BaZnSbF7 (No. 14) was studied in DFT (r2SCAN), where its modulus of the zinc nuclear quadrupole coupling e²Qq/h equals 19.4 MHz, its highest ν_NQR(Zn) equals 5.75 MHz, its principal component of the electric field gradient at the antimony site equals -22.5 ×10²¹ V/m², its ηQ(Sb) equals 0.24, its modulus of the antimony nuclear quadrupole coupling e²Qq/h equals 296 MHz and its highest ν_NQR(Sb) equals 87.7 MHz.
Within hybrid DFT (HSE06), a Ta_Ga center in melt-quenched amorphous Ga–O (40 at.% Ga and 60 at.% O) (avg. over sites) (remark: this method missed its lab check; a learned potential made the glass; only 1 of 6 sites gave a value) is found to have a vertical defect level above Ev, charge state -1 to 0 of 3.75 eV and a vertical transition level (-1 → 0), depth below the conduction band minimum of -0.03 eV.
Within HSE06+BSE, C3IN (P21/m) is found to have an EB of the lowest-lying direct exciton of 2.127 eV and a lowest bright exciton energy of 3.788 eV.
Within DFT (r2SCAN), Ti11Ir4Zn9 (No. 65) is found to have a Ti 3d projected DOS at the Fermi level (states/eV per Ti atom) of 0.67, an Ir 5d projected DOS at the Fermi level (states/eV per Ir atom) of 0.16 and a Zn 3d projected DOS at the Fermi level (states/eV per Zn atom) of 0.011.
Within r2SCAN+SOC, Rb2LiCoH6 (P-3m1) is found to have a SOC-induced valence-band spin splitting of 0.00 meV, a valence-band spin-splitting strength αv of 0.00 eV Å, a conduction-band spin splitting Δc of 0.00 meV and a spin-splitting parameter α of the conduction band of 0.00 eV Å.
Within optB88-vdW, Ge2TeS2Se (No. 8) is found to have a calculated energy band gap of 0.48 eV.
Within DFT-PBEsol, TiCo3B (No. 221) is found to have a cell volume per atom of 10.4 Å³ per atom.
Within r2SCAN+U, Li2UCl6 (No. 162) is found to have a spontaneous magnetization of 0.11 T.
Holes in BiN2F3 (P21/m) was studied in r2SCAN+SOC, where its (PF/τ)_max (300 K) equals 13 ×10¹⁰ W/(m K² s), its (PF/τ)_max (600 K) equals 19 ×10¹⁰ W/(m K² s) and its (PF/τ)_max (900 K) equals 25 ×10¹⁰ W/(m K² s).
NaCoCl4 (No. 2) was studied in r2SCAN+U, where its energy above hull (E_hull) equals 100 meV atom⁻¹ and its mass density equals 2.58 g/cm3.
Within DFT (r2SCAN), YMg5Ir2 (No. 71) is found to have a hyperbolic bandwidth of 0.00 eV and an average imaginary part of the interband relative permittivity (800–2500 nm) of 37.
Within r2SCAN+rVV10, C6H12ClCuNO5 (Cc) is found to have a μ_N of 0.04 μB, a μ_Cu of 0.65 μB and a μ_Cl of 0.06 μB.